Calculated properties

Within DFT-r2SCAN, epsilon1-tricopper germanide [Pmmn, No. 59] is found to have an α$_{a}$ (300 K) of 15.3 ppm/K, an α$_{b}$ (300 K) of 21.0 ppm/K and a c-axis CTE at 300 K of 20.0 ppm/K.